Q: What does r2SCAN+rVV10 give for IrS$_8$Sn$_3$ [C2/m, no. 12] (temp. 600 K)?
A: The frequency at which the normalised accumulated lattice thermal conductivity for 100 nm crystallites reaches 50% is 60 cm^-1 and the frequency at which the normalised accumulated lattice thermal conductivity for 100 nm crystallites reaches 90% is 115 cm^-1.

Task: estimate the r2SCAN with HSE06 band edges result for La substituting for Sr in AgAsO$_4$Sr [Cmcm, no. 63].
Answer: (+1/0) thermodynamic transition level above the valence band edge 3.07 eV, (+1/0) thermodynamic transition level below the conduction band edge 0.06 eV, (0/-1) thermodynamic transition level above the valence band edge 3.09 eV and (0/-1) thermodynamic transition level below the conduction band edge 0.03 eV

Q: What does r2SCAN give for In$_2$N$_4$SnZn [I$\bar{4}$2m, no. 121]?
A: The theoretical density is 6.71 g/cm3, the E$_{hull}$ (compound itself excluded from the hull) is 20 meV/atom and the atomization energy per atom is 3.66 eV/atom.

Task: estimate the r2SCAN+rVV10 with HSE06 band edges result for N on Se's site in Cd4SeS3 [R3m] (in the growth that favours it most) (remark: further charges may be stable).
Answer: formation energy E$_f$ of the defect with charge +1 for a Fermi level at the top of the valence band 3.98 eV, formation energy E$_f$ of the defect with charge 0 for a Fermi level at the top of the valence band 3.08 eV and formation energy E$_f$ of the defect with charge -1 for a Fermi level at the top of the valence band 3.62 eV